First-principles data

1. ScInW2O8 (P-3m1), (10-12) surface, ending in half a plane of O over O, from the bulk band edges: r2SCAN+U surface EA 3.28 eV
2. C$_8$H$_{12}$BGaIN$_4$S$_2$ (No. 12): r2SCAN+rVV10 atomic volume 11.6 Å^3/atom
3. ordered K$_{0.5}$Na$_{0.5}$F (No. 166): RPA@r2SCAN ΔH$_f$ -2.62 eV/atom
4. Ba2MnInSe5 (Cmc2_1, #36): r2SCAN+rVV10 site-resolved magnetic moment (Mn) 3.84 μB
5. ZnO (10-10) (P6$_3$mc)/GaN (10-10) (P6$_3$mc) junction: r2SCAN+rVV10 with HSE06 band edges VBO (film relative to the substrate) -0.740 eV, CBO (film relative to the substrate) -1.42 eV [measured: the interface of GaN with ZnO: valence band offset = 0.8 eV (GaN's edge is the higher, film, ZnO grown by plasma-enhanced MBE, XPS/UPS), conduction band offset = 0.7 eV (GaN's edge is the higher, film, sputtered ZnO, XPS)]
6. HfNiRuGa (F-43m): r²SCAN shear modulus μ 40.6 GPa, Young's modulus E 114 GPa, transverse contraction ratio 0.40, mass per unit volume 11.6 g/cm^3, bulk modulus −V(∂P/∂V) 189 GPa, universal anisotropy index A^U 6.2
7. Ti2MnFe3 (R-3m), double counting: fixed, kelvin: 600: r2SCAN+DMFT at 600 K with a fixed double counting spectral weight on magnetic ions normalised to the total at the poorer edge of the DMFT energy gap, assigned 0 if there is no gap or a broad band sets it 0.00 %
8. Na$_4$Mg(SCN)$_6$ (No. 163), (10-10)-oriented surface: r²SCAN surface IP 6.51 eV
9. C$_{14}$H$_8$Cl$_2$N$_2$O$_4$ (No. 2): r2SCAN+rVV10 effective hole mass along a direction 3 degrees from the crystallographic b axis 2.1 m_e, hole effective mass along a 7.1 m_e
10. K$_5$SiO$_4$(OH) (No. 12): r2SCAN shifted to the HSE06 gap direct-transition absorption onset at α = 1 × 10⁴ cm⁻¹ 5.67 eV, theoretical E$_{onset}$ − E$_g$ 0.91 eV, direct-transition absorption onset at α = 10 × 10⁴ cm⁻¹ 6.21 eV, linear absorption coefficient (direct transitions, 589 nm) 0.00 per μm, ideal solar conversion efficiency of a 0.5 micron thick PV cell without phonon-assisted absorption 0.0 %
11. P_Si substitutional defect at the Si(111)/C49-TiSi$_2$(131) interface, 1.3 × 10¹⁴ atoms per square centimeter: HSE (remark: the reference site may not be converged; an idealized interface; the same calculation in r2SCAN failed its lab check) dopant segregation energy (interface minus Si bulk) -1.30 eV, impurity segregation energy at the interface with respect to the C49-TiSi$_2$ bulk -0.97 eV, energy change on moving the impurity from the interior of Si to the interior of C49-TiSi$_2$ -0.32 eV
12. Ag$_2$PdF$_6$ (No. 162): HSE theoretical smallest valence-to-conduction band separation at the same k-point 2.31 eV, theoretical E$_{gap}$ with SO coupling 2.25 eV
13. Mg$_2$ZnAl$_2$ (No. 127): r²SCAN C$_{abs}$/V of a small sphere in water (400–700 nm) 7.7 μm²/μm³, C$_{abs}$/V of a small sphere in water (700–1350 nm) 2.9 μm²/μm³
14. Al$_2$SbSe$_4$ (No. 126): r2SCAN+rVV10 formation energy relative to the convex hull 0.0 meV/atom, E$_{coh}$ per atom 3.81 eV/atom, mass per unit volume 4.42 g/cm^3, formation enthalpy with spin-orbit coupling -0.789 eV/atom
15. BaMg2Se3 (Immm), electrons: r2SCAN with spin–orbit coupling maximum PF/τ at 900 K with a Seebeck coefficient of at least 100 μV/K in magnitude 14 ×10¹⁰ W/(m K² s)
16. Fe$_2$AlGe (No. 123): r²SCAN volume scaling exponent of the magnetic moment 2.48, bulk modulus −V(∂P/∂V) 109 GPa
17. MgLaZnIn (No. 216): MACE-MPA-0 (machine-learned potential) atomic volume 24.4 Å^3/atom
18. K4OsO5 (C2): r²SCAN m$_e$* (DOS) 14 m_e, N$_c$ at 300 K 1.3e+21 per cm³, CB1–CB2 separation within the CBM spin channel 0.01 eV, hole DOS effective mass 23 m_e, 300 K effective density of valence-band states N$_V$ 2.8e+21 per cm³, energy offset ΔE to the next same-spin valence band 0.01 eV
19. CoSi$_2$ (111) (Fm-3m)/InVO$_4$ (010) (Cmcm) junction: r2SCAN+rVV10 shortest nearest-neighbour distance across the interface 1.70 Å, interfacial dipole energy -2.29 eV
20. Pd5B2 on N-terminated diamond(111): r2SCAN with HSE06 band edges (remark: this method failed its lab check) E$_c$ − E$_F$ at the interface 0.66 eV, E$_F$ − E$_v$ at the interface 4.64 eV
21. RhPd$_4$Pt$_3$ (No. 25): r²SCAN second-order elastic constant C$_{11}$ 359 GPa, second-order elastic constant C$_{12}$ 187 GPa, second-order elastic constant C$_{13}$ 125 GPa, second-order elastic constant C$_{22}$ 272 GPa, second-order elastic constant C$_{23}$ 180 GPa, second-order elastic constant C$_{33}$ 340 GPa
22. CaLuF5 (C2/c): r²SCAN atomic volume 12.2 Å^3/atom
23. Cd5ZnS2Se4 (P31m), (10-10) surface, 12.6 Å film: r²SCAN surface EA 4.19 eV
24. C14H14AgN5O2 (P2/c): r2SCAN+rVV10 formation energy relative to the convex hull 332 meV/atom, E$_{coh}$ per atom 4.82 eV/atom, mass per unit volume 1.86 g/cm^3